First-principles data

compound  space group  system  lab value  theory  remark  result
CsTlLuF5  C222_1  -  -  PBE  -  net spin moment 0.00 Bohr magnetons per atom
AgVO3  R32  -  -  PBE  -  net spin moment 0.00 Bohr magnetons per atom
hexagonal CdSe  -  -  thermal conductivity 0.09 W/(cm K) (hexagonal), thermal conductivity 6.2 W/(m K) (hexagonal, point group 6mm, single crystal, in the basal plane, 293 K), thermal conductivity 6.9 W/(m K) (hexagonal, single crystal, along c, undoped)  PBEsol  -  lowest optical-branch frequency at the BZ center (negative for an imaginary mode) 29.81 cm^-1; average κL at 300 K 7.582 W/mK; in-plane (⊥ c) lattice thermal conductivity at 300 K 7.298 W/mK; κL,c(300 K) 8.150 W/mK; average lattice thermal conductivity of the isotopically pure crystal at 300 K 7.797 W/mK
Y7Ru2Rh4Cl2  I4/mmm  wavelength: 633, thickness: 10  -  r2SCAN+rVV10  -  C* 7; solar absorptance αs (flat surface) 45 %; T_vis (daylight, 10 nm thick film) 44 %; hyperbolic bandwidth 0.00 eV; polarization-dependent reflectance difference (633 nm) 6 points
sudburyite (PdSb)  -  biaxially strained by +1% in the (0001) plane  -  LDA  -  electronic DOS in a window of about ±0.2 eV centered on the Fermi energy 0.467 states/eV per atom; average electron speed at the Fermi level 7.860 10⁵ m/s; total energy per atom referenced to zero strain 2.225 meV atom⁻¹; average in-plane stress (tensile positive) 1.586 GPa
HfTaP  Pnma  -  -  r²SCAN  -  theoretical density 13.01 g cm⁻³; energy relative to competing phases -65 meV atom⁻¹; cohesive energy (E_coh) 6.96 eV per atom; electronic DOS g(EF) 0.45 per eV per atom
B2 IrAl  Pm-3m  at 10 GPa  -  PBEsol  -  average electron speed at the Fermi level 4.947 10⁵ m/s; GH 118.7 GPa; E_VRH 313.8 GPa; C11 395.4 GPa; C12 244.0 GPa; C44 160.4 GPa
Na2TiO3  R-3  -  Na2TiO3 (phase not stated): density 3.19 g/cm³  r²SCAN  -  theoretical density 3.55 g cm⁻³; cohesive energy (E_coh) 5.16 eV per atom
KEuOs4P4  P4/mmm  -  -  r²SCAN  -  formation energy -0.63 eV per atom
ScHf2P  Pnma  -  -  r²SCAN  -  formation energy -0.84 eV per atom
CsZn4P3  P4/mmm  -  -  HSE06  -  calculated direct gap Eg^dir 0.89 eV
In2Te2BrCl  Pm  -  -  optB86b-vdW  -  formation energy -0.61 eV per atom
LiTiON  Pbcm  no spin  -  r²SCAN  -  mean atomic volume 10.8 Å^3/atom
TiSbSe2Te2  Pm  free-standing 2D crystal, 2L  -  PBE+D3(BJ)  -  cleaving energy 0.48 J/m²
InAlN2  P3m1  +1% uniaxial strain along [0001]  -  PBE  doubtful  static dielectric constant 11.6
PbZnF6  R-3  -  -  HSE06  -  calculated bandgap energy 4.13 eV